{"formula": "C5H4F2OS2", "sg": "C2/c, No. 15", "xc": "rVV10", "cell volume V (56 atoms) [Å³]": 705.3, "volume per atom [Å³]": 12.59}
{"formula": "Sn4SiGeAs8", "sg": "Pm", "xc": "PBE", "unit cell volume [Å³]": 414.9, "number of atoms in the cell": 14}
{"formula": "SnGe3S2Se2", "sg": "R3m", "xc": "LDA", "volume of the conventional unit cell (hexagonal axes) [Å³]": 509.9, "number of atoms in the cell": 24}
{"formula": "C14H10Br2", "sg": "P21/c", "xc": "MACE-MPA-0+D3(BJ) (machine-learned potential)", "remark": "doubtful: it relaxed to a cell whose proportions differ from the given one's by over 8%", "cell volume V [Å³]": 601.8, "number of formula units Z": 2}
{"formula": "solid hydrogen peroxide (HO)", "xc": "LDA", "cell volume (16 atoms) [Å³]": 104.3}
{"formula": "alpha-Zr", "xc": "PBEsol", "cell volume V (2 atoms) [Å³]": 44.99}
{"formula": "Na2Ba3Sr3Ca2B6N12", "sg": "R-3m, No. 166", "xc": "HSE06", "conventional cell volume (hexagonal axes, 84 atoms) [Å³]": 1311}
{"formula": "AuIrSe2", "sg": "R-3m, No. 166", "xc": "PBEsol", "unit-cell volume (hexagonal axes) [Å³]": 263.1, "number of atoms in the cell": 12}
{"formula": "TiPb2TaO6", "sg": "Fm-3m, No. 225", "xc": "r2SCAN", "conventional cell volume [Å³]": 513.9, "number of atoms in the cell": 40}
{"formula": "AlCl2Br", "sg": "C2/m, No. 12", "xc": "PET-OMAD-S+D3(BJ) (machine-learned potential)", "cell volume V [Å³]": 442.2, "number of formula units Z": 4}
{"formula": "Cs2AuInI6", "sg": "Pmn2_1, No. 31", "xc": "MACE-MPA-0 (machine-learned potential)", "volume of the unit cell (Z = 2) [Å³]": 931.2}
{"formula": "Ti2Se3", "sg": "Cc, No. 9", "xc": "r2SCAN", "unit cell volume [Å³]": 812.0, "number of atoms in the cell": 40, "volume per atom [Å³]": 20.30}
{"formula": "TaPO", "sg": "C2/m, No. 12", "xc": "SevenNet-l3i5 (machine-learned potential)", "unit-cell volume [Å³]": 461.5, "number of atoms in the cell": 24}
{"formula": "Lu3In", "sg": "P6_3/mmc, No. 194", "xc": "r2SCAN", "cell volume V (Z = 2) [Å³]": 211.4, "volume per atom [Å³]": 26.42}
{"formula": "Ga2Sn3Br8", "sg": "C2/m, No. 12", "xc": "r2SCAN+rVV10", "conventional cell volume [Å³]": 882.4, "number of formula units Z": 2}
{"formula": "ScPt2In", "sg": "Fm-3m, No. 225", "xc": "PBEsol", "volume of the unit cell (Z = 4) [Å³]": 275.7}
{"formula": "CaCdO2", "sg": "P4/mmm, No. 123", "xc": "PET-OMat-S (machine-learned potential)", "unit cell volume (4 atoms) [Å³]": 55.59}
{"formula": "BaSrMgS2I2", "sg": "Cmmm", "xc": "PET-OMat-S (machine-learned potential)", "volume of the unit cell (Z = 4) [Å³]": 879.3}
{"formula": "Mn3Fe4", "sg": "I4/mmm, No. 139", "xc": "MACE-MPA-0 (machine-learned potential)", "unit-cell volume [Å³]": 156.7, "number of atoms in the cell": 14}
{"formula": "HfCu", "sg": "P21/m", "xc": "PBE", "volume of the unit cell [Å³]": 68.84, "number of formula units Z": 2}
{"formula": "RuNi8", "sg": "I4/mmm, No. 139", "xc": "PET-OMat-S (machine-learned potential)", "volume of the conventional unit cell [Å³]": 201.0, "number of atoms in the cell": 18}
{"formula": "Rb3K3OSe2", "sg": "Fmm2, No. 42", "xc": "HSE06", "cell volume V [Å³]": 1155, "number of atoms in the cell": 36, "volume per atom [Å³]": 32.08}
{"formula": "Lu8AsP3Sb4", "sg": "I4/mmm, No. 139", "xc": "r2SCAN+SOC", "cell volume V [Å³]": 793.1, "number of formula units Z": 2, "volume per atom [Å³]": 24.78}
{"formula": "ScZr2Bi", "sg": "Cmcm, No. 63", "xc": "PBEsol", "cell volume V [Å³]": 375.5, "number of atoms in the cell": 16}
{"formula": "Sn2GeSi", "sg": "Pmm2", "xc": "PET-OMAD-S (machine-learned potential)", "conventional cell volume [Å³]": 110.2, "number of formula units Z": 1}
{"formula": "YSc2InN4", "sg": "P4mm, No. 99", "xc": "PBE", "unit-cell volume (Z = 1) [Å³]": 102.5, "volume per atom [Å³]": 12.82}
{"formula": "In3B5As8", "sg": "Pm, No. 6", "xc": "r2SCAN", "unit cell volume [Å³]": 306.8, "number of atoms in the cell": 16}
{"formula": "YNbO4", "sg": "Cmmm, No. 65", "xc": "r2SCAN+D3(BJ)", "unit cell volume [Å³]": 157.9, "number of atoms in the cell": 12}
{"formula": "InTiGa2", "sg": "P4/mmm", "xc": "PBEsol", "unit cell volume (4 atoms) [Å³]": 68.31}
{"formula": "CoInSn", "sg": "Fddd", "xc": "r2SCAN", "unit cell volume (48 atoms) [Å³]": 877.9}
{"formula": "InAl3BSb5", "sg": "R3m", "xc": "r2SCAN", "unit cell volume (hexagonal axes) [Å³]": 850.9, "number of atoms in the cell": 30}
{"formula": "TiPt2S3Se3", "sg": "P3m1, No. 156", "xc": "rev-vdW-DF2", "cell volume V [Å³]": 179.7, "number of formula units Z": 1}